{"formula": "GaVO4", "sg": "Cmmm", "xc": "rSCAN", "volume of the conventional unit cell (12 atoms) [Å³]": 117.9}